DFT results

Hf1 O6 Pb2 Ti1 (P4/mmm); MACE-MPA-0+D3(BJ) (machine-learned potential); cell volume V 132.8 Å³; number of formula units Z 1
La2 Pa1 Rb3 Se6 (C2/m); r2SCAN+rVV10; unit-cell volume (Z = 2) 786.7 Å³; volume per atom 32.78 Å³
Ca1 O4 S1 (I41/a); AM05; cell volume 274.9 Å³; number of atoms in the cell 24
Al1 Br3 Fr1 H1 (P21/c); HSE06+D3; conventional cell volume 757.7 Å³; number of atoms in the cell 24
C2 W1 Zr1 (P-6m2); DFT (r2SCAN); cell volume (Z = 1) 45.58 Å³; volume per atom 11.39 Å³
Ga1 Mg6 Sn1 (P4/mmm); SevenNet-0 (machine-learned potential); unit cell volume 173.7 Å³; number of atoms in the cell 8
NbSn3S2Se6 (P3m1); r2SCAN+D3(BJ); volume of the conventional unit cell (Z = 1) 287.4 Å³; volume per atom 23.95 Å³
LaCoPtSi2 (I-4m2); PET-OMat-S (machine-learned potential); unit-cell volume (Z = 2) 173.2 Å³
Al1 As6 Ga2 In3 (P3m1); DFT (PBE); cell volume V (12 atoms) 319.6 Å³
Al4 Bi1 Br1 P4 S20 Sn3 (P1); r2SCAN+rVV10; unit cell volume 853.1 Å³; number of formula units Z 1
F4 Hg1 Sr1 (P4/mmm); DFT (LDA); unit cell volume 86.23 Å³; number of atoms in the cell 6; volume per atom 14.37 Å³
Au1 Cu7 O4 (P2/m); WC; cell volume V (Z = 1) 156.1 Å³
Ba1 Gd2 Se3 (C2/m); PET-OMat-S (machine-learned potential); unit-cell volume (12 atoms) 340.3 Å³
ordered Ga0.5Al0.5P (P3m1); DFT (PBEsol); volume of the conventional unit cell (4 atoms) 81.18 Å³; volume per atom 20.30 Å³
In2GaAlN4 (P3m1); DFT (PBEsol); cell volume 210.5 Å³; number of atoms in the cell 16
Mo5 Sc1 (P4/mmm); HISS+SOC; unit cell volume 97.42 Å³; number of formula units Z 1
Hf1 Si6 Ti2 (C222); MS2; conventional cell volume 263.5 Å³; number of atoms in the cell 18
Zr2GeC MAX phase (P63/mmc); DFT (LDA); volume of the conventional unit cell 127.2 Å³; number of atoms in the cell 8
full-Heusler Ru2VSi; optB86b-vdW; volume of the unit cell (16 atoms) 205.9 Å³
Si3As4O12 (I-43d); r2SCAN+rVV10; volume of the unit cell (Z = 4) 1044 Å³; volume per atom 13.74 Å³
Ag1 Ga1 Zr1 (C2/m); DFT (r2SCAN); volume of the unit cell (12 atoms) 221.1 Å³
monoclinic SmNbO4; PBE+D3; cell volume 311.3 Å³; number of formula units Z 4
Co1 P2 (Pa-3); PET-OMat-S (machine-learned potential); unit cell volume 160.0 Å³; number of atoms in the cell 12
As1 N2 P1 Ta4 (P-6m2); MACE-MPA-0 (machine-learned potential); conventional cell volume (Z = 1) 107.0 Å³; volume per atom 13.38 Å³
C2 Cr4 Ge3 La2 Si1 (I4mm); MACE-MPA-0 (machine-learned potential); unit cell volume 366.6 Å³; number of atoms in the cell 24; volume per atom 15.27 Å³
Zr3TcHg2 (P4/mmm); DFT (r2SCAN); volume of the unit cell 121.8 Å³; number of formula units Z 1; volume per atom 20.30 Å³
C3 Nb1 Ta3 W2 (P3m1); DFT (PBEsol); volume of the unit cell 118.7 Å³; number of atoms in the cell 9
GeSi5C2 (P3m1); DFT (PBEsol); unit cell volume (8 atoms) 118.6 Å³; volume per atom 14.82 Å³
ordered PdTe1.5Se0.5 (P-3m1); DFT (r2SCAN); unit cell volume 286.1 Å³; number of atoms in the cell 12
Co3 Fe1 Mn1 Pd3 (P4mm); PET-OMat-S (machine-learned potential); cell volume V (8 atoms) 104.8 Å³
Cs2 Se4 Sn2 Sr1 (C2/m); DFT (PBEsol); unit cell volume 609.9 Å³; number of atoms in the cell 18
As5 La8 S3 (R-3m); r2SCAN+rVV10; cell volume (hexagonal axes, 48 atoms) 1337 Å³